crystal, symmetry, system, theory, result
Mg2Ni3Ga, R-3m, "(10-11) surface, ending in Ni2Ga over Mg and, on the other side, ending in Mg over Ni", DFT-r2SCAN, mean surface energy 1.70 J/m²; mean tensile surface stress averaged over directions 0.9 N/m
BaAuSn₃, I4mm, "(101) slab, terminated by Sn over Au and, on the other side, terminated by Ba over Sn and Sn", DFT-r2SCAN, mean surface energy 0.63 J/m²; mean tensile surface stress averaged over directions 0.3 N/m
YPdPtSi2, P4/nmm, "(001) surface, ending in Pt over 2 Si and, on the other side, ending in Y over Si", DFT-r2SCAN, mean surface energy 1.89 J/m²; mean tensile surface stress averaged over directions 1.3 N/m
Sc4Ir7Si6, Im-3m, "(100) surface, ending in Sc4Ir2 over Si and, on the other side, ending in Si over Ir5Si4", DFT-r2SCAN, mean surface energy 2.28 J/m²; mean tensile surface stress averaged over directions 2.7 N/m
Sc₂PtCuGa₄, Amm2, "(100) slab, terminated by Ga over ScCu and, on the other side, terminated by Ga over ScPt", DFT-r2SCAN, mean surface energy 1.68 J/m²; mean tensile surface stress averaged over directions 1.8 N/m
Sr₃Lu₄O₉, R3, "(101̄4) slab, terminated by O over Sr and, on the other side, terminated by Lu over O", DFT-r2SCAN, mean surface energy 1.37 J/m²; mean tensile surface stress averaged over directions 1.0 N/m
Mg₅Pd₁₀Si₁₆, F4̄3m, "(110) slab, terminated by Si (out of 4 Si) over Mg₃Pd₄Si₄ and, on the other side, terminated by 3 Si (out of 4 Si) over Mg", DFT-r2SCAN, mean surface energy 1.24 J/m²; mean tensile surface stress averaged over directions 0.7 N/m
SrPt₃Al₂, P6/mmm, "(0001) slab, terminated by SrAl₂ over 3 Pt and, on the other side, terminated by 3 Pt over SrAl₂", DFT-r2SCAN, mean surface energy 1.72 J/m²; mean tensile surface stress averaged over directions 1.4 N/m
Y2Sc2O, P4/mmm, "(100) surface, ending in YScO over YSc and, on the other side, ending in YSc over YScO", DFT-r2SCAN, mean surface energy 1.08 J/m²; mean tensile surface stress averaged over directions 1.3 N/m
cubic Laves phase ScIr₂, -, "(100) slab, terminated by Sc over 2 Ir and, on the other side, terminated by 2 Ir over Sc", DFT-r2SCAN, mean surface energy 2.32 J/m²; mean tensile surface stress averaged over directions 2.5 N/m
SmPt₄In, F4̄3m, "(110) slab, terminated by half a plane of Pt over SmPt₂In", DFT-r2SCAN, mean surface energy 1.36 J/m²; mean tensile surface stress averaged over directions 1.8 N/m
BaNiCuAs2, I-4m2, "(101) surface, ending in As over Cu and, on the other side, ending in As over Ni", DFT-r2SCAN, mean surface energy 0.72 J/m²; mean tensile surface stress averaged over directions 1.1 N/m
ordered Hg₀.₅Cd₀.₅Te, Pmn2₁, "(010) slab, terminated by half a plane of HgTe over HgTe and, on the other side, terminated by half a plane of HgTe over CdTe", r2SCAN+rVV10, mean surface energy 0.34 J/m²; mean tensile surface stress averaged over directions 0.2 N/m
Ba₈Sb₄H₂O, I4/mmm, "(101) slab, terminated by BaO over Ba and, on the other side, terminated by Ba over Sb, Ba and H", r2SCAN+rVV10, mean surface energy 0.63 J/m²; mean tensile surface stress averaged over directions 0.2 N/m
AgCu₃F₉, P2₁/m, "(010) slab, terminated by AgF₃ over 3 F and, on the other side, terminated by 3 F over 3 Cu", DFT-r2SCAN, mean surface energy 0.49 J/m²; mean tensile surface stress averaged over directions 0.5 N/m
HoRh₂Si₂, I4/mmm, "(001) slab, terminated by Ho over Si and, on the other side, terminated by Si over 2 Rh", DFT-r2SCAN, mean surface energy 1.71 J/m²; mean tensile surface stress averaged over directions -0.1 N/m
In₇Te₁₀, R32, "(101̄1) slab, terminated by InTe₀.₅ (out of In₂Te₂) over InTe₂, In, Te, In, 2 Te, In, In, Te, Te, Te, Te, Te, In, In, 2 Te, In, Te, In, InTe₂, In₂Te₂ and Te and, on the other side, terminated by InTe₁.₅ (out of In₂Te₂) over Te", r2SCAN+rVV10, mean surface energy 0.51 J/m²; filled surface states above valence top 0.37 eV; empty surface states below conduction bottom 0.52 eV; mean tensile surface stress averaged over directions 0.1 N/m
MgCdSi₂As₄, I4̄, "(110) slab, terminated by As over CdSi and, on the other side, terminated by As over MgSi", DFT-r2SCAN, mean surface energy 0.68 J/m²; empty surface states below conduction bottom 0.60 eV; mean tensile surface stress averaged over directions 0.8 N/m
Ti2GeC MAX phase, P63/mmc, "(10-11) surface, ending in Ti over C and, on the other side, ending in Ge over Ti and C", DFT-r2SCAN, mean surface energy 2.09 J/m²; mean tensile surface stress averaged over directions 2.1 N/m
CrMnAl, I4mm, "(001) surface, ending in Cr over Mn and, on the other side, ending in Al over Mn", DFT-r2SCAN, mean surface energy 1.78 J/m²; mean tensile surface stress averaged over directions 2.5 N/m
Ir2NiSi, I4/mcm, "(110) surface, ending in 2 Ni over Ir and, on the other side, ending in Ir over Ir2Si2", DFT-r2SCAN, mean surface energy 2.83 J/m²; mean tensile surface stress averaged over directions 1.4 N/m
ordered GeSe₁.₅S₀.₅, Cm, "(401̄) slab, terminated by Se over Se and, on the other side, terminated by Se over S", r2SCAN+rVV10, mean surface energy 0.14 J/m²; mean tensile surface stress averaged over directions 0.0 N/m
Zr₅C₄N, R3̄m, "(101̄1) slab, terminated by N over Zr and, on the other side, terminated by Zr over C, Zr, C, Zr, C, Zr and C", DFT-r2SCAN, mean surface energy 3.53 J/m²; mean tensile surface stress averaged over directions -0.7 N/m
ordered ScSe₀.₇₅S₀.₂₅, Cmmm, "(010) slab, terminated by Sc over 2 Se and, on the other side, terminated by Sc₂SeS over Sc", DFT-r2SCAN, mean surface energy 0.54 J/m²; mean tensile surface stress averaged over directions 2.1 N/m
CaRh₂Sn₂, P4/nmm, "(001) slab, terminated by half a plane of Ca over Sn and, on the other side, terminated by half a plane of Ca over Rh", DFT-r2SCAN, mean surface energy 1.08 J/m²; mean tensile surface stress averaged over directions 1.0 N/m
PdAgAu₂, P4/mmm, "(001) slab, terminated by PdAg over 2 Au and, on the other side, terminated by 2 Au over PdAg", DFT-r2SCAN, mean surface energy 1.26 J/m²; mean tensile surface stress averaged over directions 1.9 N/m
ordered Hf₀.₈₇₅Zr₀.₁₂₅O₂, P1, "(110) slab, terminated by 4 O over 2 O and 2 Hf and, on the other side, terminated by 4 O over 2 O and HfZr", DFT-r2SCAN, mean surface energy 1.78 J/m²; filled surface states above valence top 0.48 eV; empty surface states below conduction bottom 0.13 eV; mean tensile surface stress averaged over directions -0.7 N/m
Fe₇Pt, Im3̄m, "(100) slab, terminated by Fe₃Pt over 4 Fe and, on the other side, terminated by 4 Fe over Fe₃Pt", DFT-r2SCAN, mean surface energy 2.48 J/m²; mean tensile surface stress averaged over directions 2.4 N/m
L12 LuAl3, Pm-3m, "(100) surface, ending in LuAl over 2 Al and, on the other side, ending in 2 Al over LuAl", DFT-r2SCAN, mean surface energy 1.41 J/m²; mean tensile surface stress averaged over directions 1.8 N/m
SrMgSi₂, Pnma, "(001) slab, terminated by half a plane of Mg over Si and, on the other side, terminated by half a plane of Mg over Mg and Si", DFT-r2SCAN, mean surface energy 0.86 J/m²; mean tensile surface stress averaged over directions 1.2 N/m
FeGa3, P42/mnm, "(001) surface, ending in half a plane of Ga over Ga and, on the other side, ending in half a plane of Ga over FeGa", DFT-r2SCAN, mean surface energy 1.65 J/m²; mean tensile surface stress averaged over directions 1.7 N/m
Ti₂ZnGa₃, Cmmm, "(001) slab, terminated by ZnGa₂ over Ti₂Ga and, on the other side, terminated by Ti₂Ga over ZnGa₂", DFT-r2SCAN, mean surface energy 1.88 J/m²; mean tensile surface stress averaged over directions 1.8 N/m